Computed values

When Li2Cu2TiS4 in I-42m is calculated with r2SCAN, the computed direct gap Eg,dir is 1.998 eV.

We ran HSE06 on K2ZrF6 in C2/c and found that its computed direct gap Eg,dir is 8.121 eV.

We ran DSH on Ba2UCdO6 in Fm-3m and found that its computed direct gap Eg,dir is 5.038 eV.

When YNbSe4 in C2/c (+2% (010) biaxial strain) is calculated with HSE06, the computed direct gap Eg,dir is 0.678 eV, the strain energy per atom is 7.706 meV per atom and the mean in-plane stress σ∥ (positive = tensile) is 2.450 GPa.

We ran HSE06 on BeCa3O4 in I-42m and found that its computed direct gap Eg,dir is 5.326 eV.

We ran PBEsol0 on AlBNP in Pmc21 and found that its computed direct gap Eg,dir is 2.547 eV.

When Bi2S3 (Pnma) is measured, the smallest direct gap is 1.7 eV (electrodeposited film). We ran DD-RSH-CAM+SOC on bismuthinite (Bi2S3) and found that its computed direct gap Eg,dir is 1.495 eV.

We ran HSE06+D3(BJ) on C4H10O in P1 (remark: doubtful: the cell isn't fully relaxed) and found that its computed direct gap Eg,dir is 7.529 eV and its mh* (harmonic average over directions) is 7.434 m0.

When InGa2Al2P5 in Imm2 is calculated with HSE06, the computed direct gap Eg,dir is 2.145 eV.

When the (11-20) surface plane of BaSrTe2 in R3m (4.7 Å thick layer) is calculated with HSE06, the computed direct gap Eg,dir is 2.542 eV.

When K2AuF in R-3m (with the lattice vectors of Rb2AuF) is calculated with HSE06, the computed direct gap Eg,dir is 3.080 eV.

We ran HSE06 on Ba3Zr2PbO9 in P-3m1 and found that its computed direct gap Eg,dir is 4.678 eV.

We ran PBEsol on K2NaIrH6 in Fm-3m and found that its computed direct gap Eg,dir is 2.430 eV.

When ZrSi2O6 in Cm (on the lattice of ZrTi2O6) is calculated with r2SCANh, the computed direct gap Eg,dir is 4.545 eV.

We ran HSE06+D3 on In4Ga2Se5S in P3m1 (at 6 GPa) and found that its computed direct gap Eg,dir is 1.452 eV and its mh* (harmonic average over directions) is 0.273 m0.

We ran LAK on TiSi3C4 in R3m and found that its computed direct gap Eg,dir is 1.916 eV.

When TlInCl3 in R3 ((0001)-plane biaxial strain: +1.5%, cell clamped out of plane) is calculated with v2-sregTM, the computed direct gap Eg,dir is 2.533 eV.

When In2Ga2P3As in Pm ((001)-plane biaxial strain: +1.5%, cell clamped out of plane) is calculated with HSE06@PBE, the computed direct gap Eg,dir is 0.799 eV.

When Mg4ZnO5 in Immm (-1% biaxial strain in the (010) plane) is calculated with DD-PBE0, the computed direct gap Eg,dir is 6.662 eV.

We ran HSE12 on GaAlB2P4 in P3m1 and found that its computed direct gap Eg,dir is 1.702 eV.

We ran HSE06 on the (110) surface plane of MgHgTe2 in I-42d (13.7 Å thick layer) and found that its computed direct gap Eg,dir is 2.013 eV.

We ran HSE06 on Mg2SeTe in P3m1 (under +6.75% shear between [0001] and [1-100]) and found that its computed direct gap Eg,dir is 2.601 eV.

When BaMg3Te4 in P6_3/mmc is calculated with DD-RSH-CAM, the computed direct gap Eg,dir is 2.159 eV.

When Ag2GeMoN4 in I-4 (with the lattice vectors of Na2GeMoN4) is calculated with DD-r2SCANH, the computed direct gap Eg,dir is 2.273 eV.

When BaSnN2 in P4/nmm (with the lattice vectors of BaTiN2) is calculated with HISS, the computed direct gap Eg,dir is 1.718 eV.

When LuSi2NbO8 in I-4 is calculated with SCAN+rVV10, the computed direct gap Eg,dir is 3.131 eV.

We ran r2SCAN+D4 on Hg2Cd3S5 in R3m (with the lattice vectors of Hg2Zn3S5) and found that its computed direct gap Eg,dir is 0.934 eV.

We ran CAM-B3LYP on Hf2PtSe6 in R-3 and found that its computed direct gap Eg,dir is 4.101 eV.

We ran evGW0@r2SCAN on LiAgAlInS4 in I-4 (under +1.5% shear between [001] and [100]) and found that its computed direct gap Eg,dir is 3.502 eV.

When MgSnPAs in I2_12_12_1 is calculated with TPSS, the computed direct gap Eg,dir is 1.002 eV.

When BaSr3SeTe3 in Amm2 (+1% (010) biaxial strain) is calculated with PBEsol, the computed direct gap Eg,dir is 1.584 eV.

We ran HSE12s on LaScCS in R3m (with the lattice vectors of YScCS) and found that its computed direct gap Eg,dir is 0.780 eV.